## InAl2Sn [Fm-3m]
PET-OMAD-S (machine-learned potential) results
unit cell volume (16 atoms): 345.1 Å³

## Bi2Si2O7 [C2/m]
SevenNet-0+D3(BJ) (machine-learned potential) results
unit cell volume (Z = 2): 307.0 Å³

## CuSn [P2/m]
r2SCAN results
remark: doubtful: it relaxed to a cell whose proportions differ from the given one's by over 8%
unit cell volume (Z = 3): 117.0 Å³
volume per atom: 19.50 Å³

## Ag16Ga8B8SeS31 [P1]
r2SCANh results
unit cell volume: 1204 Å³
number of formula units Z: 1
volume per atom: 18.82 Å³

## TiO2 [P63/mmc]
rigid-ion Morse (force field) results
unit cell volume: 279.3 Å³
number of atoms in the cell: 12

## LuIrGa [Pnma]
r2SCAN results
unit cell volume (12 atoms): 217.4 Å³

## Ti3CN2 [C2/m]
PET-OMat-S (machine-learned potential) results
unit cell volume (24 atoms): 235.1 Å³
volume per atom: 9.796 Å³

## HfZr2Ni2Pd2As4 [Pm]
r2SCAN results
unit cell volume (Z = 1): 188.2 Å³
volume per atom: 17.11 Å³

## orthorhombic barium disilicide
r2SCAN results
unit cell volume (24 atoms): 708.6 Å³
volume per atom: 29.53 Å³

## BiSb3Se6 [C2/c]
PBEsol results
unit cell volume: 1002 Å³
number of atoms in the cell: 40
volume per atom: 25.06 Å³

## ordered Ga0.5Sc0.5N [P3m1]
optB88-vdW results
unit cell volume (4 atoms): 52.83 Å³

## delafossite CuInO2 [R-3m]
r2SCAN+U+rVV10 results
unit cell volume (hexagonal axes, Z = 3): 162.7 Å³

## Ba2H3NO6 [P-62m]
PBEsol results
unit cell volume: 154.5 Å³
number of atoms in the cell: 12
volume per atom: 12.88 Å³

## MnCo2 [P4/mmm]
r2SCAN results
unit cell volume (Z = 2): 69.96 Å³
volume per atom: 11.66 Å³

## TiV5ZnGa [Cmmm]
r2SCAN results
unit cell volume: 456.3 Å³
number of formula units Z: 4
volume per atom: 14.26 Å³

## CdNbNi2 [P4/mmm]
r2SCAN results
unit cell volume (4 atoms): 57.64 Å³

## Si2Te3S [C2]
r2SCAN results
unit cell volume: 379.9 Å³
number of formula units Z: 2

## Ta3As2P [Imm2]
PBEsol results
unit cell volume: 397.3 Å³
number of atoms in the cell: 24

## Be2Cu4SnGeS8 [C2]
PET-MAD-S 1.6 (machine-learned potential) results
unit cell volume: 568.5 Å³
number of formula units Z: 2

## Ti3GeC2 [P6_3/mmc]
BLYP results
unit cell volume: 154.3 Å³
number of formula units Z: 2
volume per atom: 12.86 Å³

## Mg4Rh2IrAu [R-3m]
r2SCAN results
unit cell volume (hexagonal axes, Z = 3): 363.8 Å³

## YNiAl5Si [R3m]
PBE results
unit cell volume (hexagonal axes, Z = 3): 455.3 Å³
volume per atom: 18.97 Å³

## Li2CdSb [Fm-3m]
PBEsol results
unit cell volume (16 atoms): 300.6 Å³
volume per atom: 18.79 Å³

## ZrSiC2 [P6_3mc]
PBEsol results
unit cell volume (Z = 2): 104.9 Å³